{"compound": "tetragonal scheelite bismuth vanadium tetraoxide", "method": "DFT-PBEsol", "cell volume V [Å³]": 301.9, "number of formula units Z": 4, "volume per atom [Å³]": 12.58}
{"compound": "AuLiS", "space_group": "Cmcm", "method": "r²SCAN+rVV10", "cell volume V (12 atoms) [Å³]": 233.6}
{"compound": "Ga3AlS4F4", "space_group": "P3m1", "method": "DFT (LDA)", "cell volume V (12 atoms) [Å³]": 216.5, "volume per atom [Å³]": 18.04}
{"compound": "Au3RbBrICl2", "space_group": "P4/mmm", "method": "DFT-PBEsol", "cell volume V (Z = 1) [Å³]": 215.1}
{"compound": "AlB2-type manganese diboride", "method": "DFT (r2SCAN)", "cell volume V [Å³]": 23.61, "number of formula units Z": 1, "volume per atom [Å³]": 7.870}
{"compound": "Zn3HgSe2Te2", "space_group": "Cm", "method": "Stillinger-Weber (force field)", "cell volume V [Å³]": 429.2, "number of formula units Z": 2}
{"compound": "Y4AuAsSe2", "space_group": "Cmmm", "method": "DFT-PBEsol", "cell volume V [Å³]": 378.7, "number of atoms in the cell": 16, "volume per atom [Å³]": 23.67}
{"compound": "NbSn2Te2", "space_group": "I4/mmm", "method": "DFT (LDA)", "cell volume V (10 atoms) [Å³]": 240.6, "volume per atom [Å³]": 24.06}